TmTe3 (thulium tritelluride) (Cmcm, no. 63) / DFT (PBE) / unit-cell volume 500.6 Å³ / number of atoms in the cell 16